Q: What does r2SCAN give for Ga2Zn6Ag (space group Immm)?
A: The ε″ (interband, 3 eV) is 15 and the ε″ (interband, 5 eV) is 2.9.

Q: What does r²SCAN+rVV10 give for GeTe2F12 (space group Pnnm)?
A: The NN Ge–F separation is 1.79 angstrom and the NN Te–F separation is 1.86 angstrom.

Q: What does r2SCAN give for Ir8BaP4 (space group I4/m)?
A: The incompressibility is 223 GPa.

Task: estimate the r²SCAN+SOC result for InPbBr2Cl (space group Cmcm).
Answer: energy separation of the spin-split valence bands 0.00 meV, linear-in-k valence-band spin-splitting parameter 0.00 eV Å, magnitude of the conduction-band spin splitting 0.00 meV and conduction-band spin-splitting constant α 0.00 eV Å

Q: What does r²SCAN+rVV10 give for a (100) slab of NaGeTaO5 (space group C2/c)?
A: The γ_surf is 1.2 J m-2.

Task: estimate the r2SCAN result for TlLiNa2I4 (space group Cmmm) (+1% biaxial (010) strain at constant perpendicular cell length).
Answer: average nearest-neighbor distance ⟨d_NN⟩ 3.177 angstrom, minimum distance from Tl to its nearest neighbors 3.458 angstrom and longest Tl bond length in the first coordination shell 3.483 angstrom

Task: estimate the r²SCAN+rVV10 result for P-3m1 Sb2Te(0001) on Fm-3m Cs2PbCl6(111) (remark: this method failed a lab check: work of separation).
Answer: ideal work of separation (W_sep) 0.32 J m-2

Task: estimate the r2SCAN result for Ni3La7 (space group P63mc).
Answer: a-axis resistivity at 300 K 460 uOhm cm and resistivity parallel to c at 300 K 280 uOhm cm

Task: estimate the r2SCAN result for a substitutional indium impurity at the hafnium site in glassy Al25Hf12.5O62.5 (⟨…⟩ over sites) (remark: the same calculation in HSE06 failed its lab check; a learned potential made the glass).
Answer: ε(0/−) − E_v 0.47 eV, ε(−/2−) − E_v 4.42 eV, ε(2−/3−) − E_v 3.28 eV and ε(−/3−) − E_v 3.85 eV

Q: What does r²SCAN+U give for Mn(SO4)F (space group C2/c)?
A: The mass density is 3.41 g/cm³.

Task: estimate the r2SCAN result for PdNi3LaB (space group P6/mmm).
Answer: NN Ni–B separation 2.03 angstrom, NN Ni–Pd separation 2.66 angstrom, NN La–Ni separation 2.93 angstrom and NN La–Pd separation 2.98 angstrom

Task: estimate the r2SCAN result for Ti5C4N (space group Immm) (under biaxial strain of +0.75% in the (010) plane).
Answer: cell volume per atom 10 Å³/atom

Q: What does r²SCAN+U give for Cs4Ag3NpBr12 (space group Im-3m)?
A: The NN Np–Br separation is 2.74 angstrom, the NN Ag–Br separation is 2.79 angstrom and the NN Cs–Br separation is 3.95 angstrom.

Task: estimate the r2SCAN result for Rh3Tl2S2 (space group R-3m).
Answer: Drude plasma frequency 3.0 eV, square root of the mean-square Fermi velocity 0.32 ×10⁶ m/s, Allen–Dynes logarithmically averaged phonon energy 12 meV, Allen–Dynes root-mean-square phonon frequency ω_2 16 meV, electron-phonon coupling constant λ times mean square phonon energy 180 meV² and median phonon energy weighted by α²F(ω)/ω 10 meV

Q: What does r²SCAN+SOC give for mobile electrons in Ga3BN4 (space group Cm)?
A: The Seebeck coefficient at 900 K and a carrier concentration of 1e+18 cm⁻³ is -474 uV/K, the Seebeck coefficient at 900 K and a carrier concentration of 1e+19 cm⁻³ is -280 uV/K and the Seebeck coefficient at 900 K and a carrier concentration of 1e+20 cm⁻³ is -114 uV/K.

Q: What does r2SCAN give for Au4Pt3Sr2 (space group Fmmm)?
A: The electric field gradient V_zz at Sr is 3.81 ×10²¹ V/m², the (V_xx − V_yy)/V_zz at the Sr site is 0.15, the Sr quadrupolar coupling magnitude is 28.1 MHz and the highest nuclear quadrupole resonance frequency of strontium is 4.68 MHz.

Task: estimate the r2SCAN result for NiCo (space group Pmma).
Answer: DOS at the Fermi level 0.55 per eV per atom

Task: estimate the r2SCAN result for ZnFeLa2C (space group P4/mmm).
Answer: stiffness coefficient c11 154 GPa, stiffness coefficient c12 34.8 GPa, stiffness coefficient c13 27.2 GPa, stiffness coefficient c33 203 GPa, stiffness coefficient c44 30.7 GPa and stiffness coefficient c66 18.1 GPa

Q: What does r2SCAN give for AuZnF5 (space group P-1) (evaluated at temperature T = 300 K)?
A: The frequency at 50% cumulative lattice thermal conductivity is 47 cm-1 and the frequency at 90% cumulative lattice thermal conductivity is 182 cm-1.

Q: What does r2SCAN give for SnMg4Se2Te3 (space group R3m)?
A: The cell volume per atom is 25 Å³/atom.

Q: What does r²SCAN+rVV10 shifted to the HSE06 gap give for BiY2Na3Se6 (space group C2/m)?
A: The zero-frequency electronic refractive index is 2.56, the electronic dielectric constant is 6.55, the refractive index n (λ = 589 nm) is 2.77, the zero-frequency electronic birefringence Δn(0) is 0.157, the birefringence value (Δn) at λ = 589 nm is 0.210 and the Abbe no. is 9.7.

Task: estimate the r²SCAN+rVV10 result for Cu3Rb3P2 (space group R-3m).
Answer: E above hull 0.0 meV/atom, E_coh 3.12 eV per atom and mass density 4.23 g/cm³

Task: estimate the r2SCAN result for Co8MnLa3 (space group R3m).
Answer: n(Co 3d) per atom summed over filled states 7.8 and normalized first moment of the occupied Co 3d projected density of states about E_F -2.32 eV

Q: What does r2SCAN give for K3(B12H12)Br (space group R-3m)?
A: The incompressibility is 18 GPa.